1. HfP2O6F2 (No. 164): r²SCAN+rVV10 energy above hull (E_hull) 0.0 meV per atom, cohesive energy 5.98 eV per atom, ρ_calc 4.26 g cm⁻³, formation energy per atom including spin-orbit coupling -3.006 eV per atom
2. BaTi(AsO4)2 (No. 12): DFT (r2SCAN) energy above hull (E_hull) 0.0 meV per atom, cohesive energy 5.22 eV per atom, ρ_calc 4.33 g cm⁻³
3. orthorhombic perovskite potassium calcium fluoride: DFT (r2SCAN) energy above hull (E_hull) 1 meV per atom, cohesive energy 4.83 eV per atom, ρ_calc 2.73 g cm⁻³ [experiment: KCaF3 (Pnma): density = 2.67 g/cm³ (single crystal, laser host, lightly Yb-doped)]
4. Li2SmGdF8 (I-4): DFT (r2SCAN) (remark: 4f levels left out) energy above hull (E_hull) 9 meV per atom, ρ_calc 5.25 g cm⁻³, total magnetic moment without the Sm 4f contribution 7 μB per formula unit
5. Na6HgF8 (No. 225): DFT (r2SCAN) energy above hull (E_hull) 35 meV per atom, cohesive energy 3.58 eV per atom, ρ_calc 3.99 g cm⁻³, formation energy per atom including spin-orbit coupling -2.646 eV per atom
6. C10H9BrRu (No. 11): r²SCAN+rVV10 energy above hull (E_hull) 219 meV per atom, cohesive energy 5.01 eV per atom, ρ_calc 2.42 g cm⁻³
7. TlBr2Cl (Pnna): r²SCAN+rVV10 energy above hull (E_hull) 11 meV per atom, cohesive energy 2.34 eV per atom, ρ_calc 5.56 g cm⁻³, formation energy per atom including spin-orbit coupling -0.667 eV per atom
8. LiY2PtO6 (No. 14): DFT (r2SCAN) energy above hull (E_hull) 29 meV per atom, cohesive energy 5.75 eV per atom, ρ_calc 7.00 g cm⁻³, formation energy per atom including spin-orbit coupling -2.508 eV per atom
9. LiN2HO6 (C2/c): DFT (r2SCAN) energy above hull (E_hull) 56 meV per atom, cohesive energy 3.74 eV per atom, ρ_calc 2.01 g cm⁻³
10. β-ferric molybdate: r²SCAN+U energy above hull (E_hull) 0.0 meV per atom, ρ_calc 3.49 g cm⁻³
11. CaZnSnAs2 (No. 36): DFT (r2SCAN) energy above hull (E_hull) 84 meV per atom, cohesive energy 3.13 eV per atom, ρ_calc 5.03 g cm⁻³, formation energy per atom including spin-orbit coupling -0.622 eV per atom
12. Sr7ZrSi6O21 (No. 148): DFT (r2SCAN) energy above hull (E_hull) 24 meV per atom, cohesive energy 6.32 eV per atom, ρ_calc 3.95 g cm⁻³
13. Co2P3O10 (No. 2): r²SCAN+U energy above hull (E_hull) 52 meV per atom, ρ_calc 2.73 g cm⁻³
14. Fr3Ag2F9 (P-3m1): DFT (r2SCAN) energy above hull (E_hull) 25 meV per atom, ρ_calc 6.20 g cm⁻³, formation energy per atom including spin-orbit coupling -2.012 eV per atom
15. Cs2Ce2O5 (C2/m): DFT (r2SCAN) energy above hull (E_hull) 97 meV per atom, cohesive energy 5.44 eV per atom, ρ_calc 4.90 g cm⁻³
16. C2H7GdO8S (No. 2): r²SCAN+rVV10 energy above hull (E_hull) 31 meV per atom, cohesive energy 4.71 eV per atom, ρ_calc 3.36 g cm⁻³
17. In3AsSe3 (Pmn21): r²SCAN+rVV10 energy above hull (E_hull) 18 meV per atom, cohesive energy 3.30 eV per atom, ρ_calc 5.34 g cm⁻³
18. K4ScNp3Se8 (No. 166): r²SCAN+rVV10 energy above hull (E_hull) 12 meV per atom, cohesive energy 4.58 eV per atom, ρ_calc 5.49 g cm⁻³, formation energy per atom including spin-orbit coupling -1.776 eV per atom
19. Ba10CuZn4W5O30 (P-1): r²SCAN+U energy above hull (E_hull) 4 meV per atom, ρ_calc 7.66 g cm⁻³
20. ThAgPO (P4/nmm): DFT (r2SCAN) energy above hull (E_hull) 0.0 meV per atom, cohesive energy 5.83 eV per atom, ρ_calc 9.20 g cm⁻³, formation energy per atom including spin-orbit coupling -2.065 eV per atom
21. Mn2HfTe4 (No. 12): r²SCAN+rVV10 energy above hull (E_hull) 57 meV per atom, cohesive energy 4.06 eV per atom, ρ_calc 7.06 g cm⁻³, formation energy per atom including spin-orbit coupling -0.681 eV per atom
22. Na2MnIn2O6 (No. 12): r²SCAN+U energy above hull (E_hull) 56 meV per atom, ρ_calc 5.08 g cm⁻³
23. Ti2Sn(PO4)3 (No. 167): r²SCAN+U energy above hull (E_hull) 24 meV per atom, ρ_calc 3.46 g cm⁻³, formation energy per atom including spin-orbit coupling -2.653 eV per atom
24. C12H15N3O7S (No. 4): r²SCAN+rVV10 energy above hull (E_hull) 154 meV per atom, cohesive energy 4.83 eV per atom, ρ_calc 1.69 g cm⁻³
25. MgZn2MnO4 (No. 121): r²SCAN+U energy above hull (E_hull) 50 meV per atom, ρ_calc 4.67 g cm⁻³
26. Cs2KNaS2 (No. 72): r²SCAN+rVV10 energy above hull (E_hull) 21 meV per atom, cohesive energy 2.92 eV per atom, ρ_calc 3.36 g cm⁻³
27. Hg3Br5F (P-1): r²SCAN+rVV10 energy above hull (E_hull) 49 meV per atom, cohesive energy 1.85 eV per atom, ρ_calc 6.37 g cm⁻³, formation energy per atom including spin-orbit coupling -0.673 eV per atom
28. Ca2B5O9Br (Pnn2): DFT (r2SCAN) energy above hull (E_hull) 0.0 meV per atom, cohesive energy 6.45 eV per atom, ρ_calc 2.95 g cm⁻³
29. Li2SrNiH6 (No. 12): DFT (r2SCAN) energy above hull (E_hull) 82 meV per atom, cohesive energy 2.73 eV per atom, ρ_calc 2.67 g cm⁻³
30. Zn3InAlO6 (No. 160): DFT (r2SCAN) energy above hull (E_hull) 33 meV per atom, cohesive energy 4.55 eV per atom, ρ_calc 5.73 g cm⁻³
31. ZnAl2Se4 (Fd-3m): DFT (r2SCAN) energy above hull (E_hull) 42 meV per atom, cohesive energy 3.63 eV per atom, ρ_calc 4.87 g cm⁻³ [experiment: density = 4.84 g/cm³ (spinel, metastable high-pressure phase, X-ray density)]
32. V2SiO7 (Pa-3): DFT (r2SCAN) energy above hull (E_hull) 57 meV per atom, cohesive energy 5.97 eV per atom, ρ_calc 2.97 g cm⁻³